According to r2SCAN meta-GGA, NbRuRhCu intermetallic (Pmmm) has an energy above hull of 57 meV/atom, a cohesive energy of 5.78 eV/atom, a states at Fermi level of 0.65 per eV per atom, an unenhanced Sommerfeld coefficient of 6.12 mJ/(mol K²) and a density of 10.67 g/cm³. According to PBEsol+DMFT, WPd3 (P63/mmc) has an electronic heat capacity coefficient γ of 7.680 mJ/(mol K²). At the r2SCAN meta-GGA level, Ca5Au4Bi intermetallic (P4/mmm) shows an energy above hull of 81 meV/atom, a cohesive energy of 3.46 eV/atom, a states at Fermi level of 0.57 per eV per atom, an unenhanced Sommerfeld coefficient of 13.4 mJ/(mol K²), a density of 8.01 g/cm³ and a formation energy with spin-orbit coupling of -0.823 eV/atom. At the PBEsol+DMFT level, VW2MoSi8 (vanadium tungsten molybdenum silicide) (P4/mmm) shows an electronic heat capacity coefficient γ of 6.38 mJ/(mol K²). According to r²SCAN+U, FeGaIrO6 (iron gallium iridium oxide) (P-31c) has an isochoric heat capacity (50 K) of 18.9 J/(mol K), an isochoric heat capacity (100 K) of 59.4 J/(mol K), an isochoric heat capacity (200 K) of 127.8 J/(mol K), an isochoric heat capacity (298 K) of 166.5 J/(mol K), an isochoric heat capacity (600 K) of 207.0 J/(mol K) and an isochoric heat capacity (1000 K) of 217.8 J/(mol K). According to PBEsol+DMFT, TiNb2WN4 (titanium niobium tungsten nitride) (P3m1) has an electronic heat capacity coefficient γ of 5.384 mJ/(mol K²). At the r2SCAN meta-GGA level, Fe9Se8 (iron selenide) (P4mm) shows an energy above hull of 37 meV/atom, a cohesive energy of 4.01 eV/atom, a states at Fermi level of 0.24 per eV per atom, an unenhanced Sommerfeld coefficient of 9.7 mJ/(mol K²) and a density of 5.39 g/cm³. At the r²SCAN, harmonic level, CsAuTe (cesium gold telluride) (Pmma) shows a ratio of the lowest phonon gap's upper edge to its lower (1 if there is no gap) by r2SCAN of 1.42, a zero-point energy by r2SCAN of 13.1 meV per atom and a vibrational entropy at 298 K by r2SCAN of 173.7 J/(mol K). In experiments on Nb0.6Mo0.4 (alloy, bcc, Im-3m), the Sommerfeld coefficient is 2.87 mJ/(mol K²). According to PBEsol+DMFT, Nb3Mo2 intermetallic (I4/mmm) has an electronic heat capacity coefficient γ of 8.230 mJ/(mol K²). At the r²SCAN, harmonic, at constant volume level, Ag8In8SbTe7S7I (P1) shows a harmonic heat capacity at 298 K by r2SCAN of 765 J/(mol K). According to r2SCAN meta-GGA, Y4Mg3Cu2 intermetallic (C2/m) has an energy above hull of 82 meV/atom, a cohesive energy of 3.36 eV/atom, a states at Fermi level of 0.67 per eV per atom, an unenhanced Sommerfeld coefficient of 14.22 mJ/(mol K²) and a density of 4.21 g/cm³. At the r²SCAN+rVV10 level, In3Te4 (indium telluride) (R-3m) shows an electrons part of heat capacity of 0.7 J/(mol K). At the r2SCAN meta-GGA level, CuInSn intermetallic (P2_1/m) shows an energy above hull of 73 meV/atom, a cohesive energy of 3.15 eV/atom, a states at Fermi level of 0.28 per eV per atom, an unenhanced Sommerfeld coefficient of 2.01 mJ/(mol K²), a density of 7.61 g/cm³ and a formation energy with spin-orbit coupling of 0.034 eV/atom. At the r2SCAN meta-GGA level, TiPdAl5 intermetallic (P4/mmm) shows an energy above hull of 60 meV/atom, a cohesive energy of 4.30 eV/atom, a states at Fermi level of 0.43 per eV per atom, an unenhanced Sommerfeld coefficient of 7.00 mJ/(mol K²) and a density of 4.22 g/cm³. At the r2SCAN meta-GGA level, PtCu15Au4 intermetallic (P4/mmm) shows an energy above hull of 1 meV/atom, a cohesive energy of 3.96 eV/atom, a states at Fermi level of 0.22 per eV per atom, an unenhanced Sommerfeld coefficient of 10.4 mJ/(mol K²), a density of 12.46 g/cm³ and a formation energy with spin-orbit coupling of -0.078 eV/atom. According to PBEsol+DMFT, the (10-10) surface of W2Co3Ni3 (R32) (3.9 Å film) has an electronic heat capacity coefficient γ of 68.416 mJ/(mol K²).